Computed values

[PET-MAD-S 1.6 (machine-learned potential)] ordered In0.25Ga0.25Al0.5P (space group P-4m2, no. 115): volume of the conventional unit cell (8 atoms) = 173.3 Å³
[HSE] ordered RbCuMnTe0.5S1.5 (space group C2, no. 5) (remark: not the ground state): unit-cell volume = 490.4 Å³, number of atoms in the cell = 20, volume per atom = 24.52 Å³
[r²SCAN] MgPd2Sb (space group P63/mmc): unit cell volume = 143.4 Å³, number of formula units Z = 2, volume per atom = 17.93 Å³
[r²SCAN] BaLaO6OsZn (space group R3, no. 146): unit cell volume (hexagonal axes) = 387.3 Å³, number of formula units Z = 3
[r2SCAN+rVV10] Be2K2Te4Zn (space group Pnma, no. 62): cell volume V = 1028 Å³, number of formula units Z = 4
[r²SCAN] B2 CoHf (space group Pm-3m, no. 221): cell volume V = 31.82 Å³, number of atoms in the cell = 2, volume per atom = 15.91 Å³
[r2SCAN+rVV10] WSn2S2Se4 (space group P3m1): unit-cell volume (Z = 1) = 210.6 Å³
[GFN1-xTB (tight binding)] Ga3BP4 (space group I-42m): volume of the unit cell = 628.1 Å³, number of formula units Z = 4
[HSE] BeO2Rb2 (space group Ibam, no. 72): unit cell volume (20 atoms) = 351.9 Å³
[GGA-PBEsol] F8GeSn3 (space group C2, no. 5): volume of the unit cell = 405.9 Å³, number of formula units Z = 2, volume per atom = 16.91 Å³
[r²SCAN] ScAsSe3 (space group P21/m): unit-cell volume (10 atoms) = 248.7 Å³
[r²SCAN] Fe2Pt5 (space group C2/c, no. 15): unit cell volume = 410.5 Å³, number of atoms in the cell = 28
[r2SCAN+SOC] AuCaSc (space group P-62m, no. 189): volume of the conventional unit cell (9 atoms) = 218.2 Å³
[r2SCAN+U] CrMn2O6Ta (space group R3, no. 146): conventional cell volume (hexagonal axes) = 337.5 Å³, number of atoms in the cell = 30, volume per atom = 11.25 Å³
[AM05] BaBi2Mg2 (space group P-3m1, no. 164): unit-cell volume (Z = 1) = 169.1 Å³
[GGA-PBEsol] Li2VNbO6 (space group R-3): unit cell volume (hexagonal axes) = 294.0 Å³, number of formula units Z = 3